When MgSc₂O₄ in Fd3̄m is calculated with HSE06, on the structure from r²SCAN, the high-frequency dielectric constant (HSE06) is 3.49.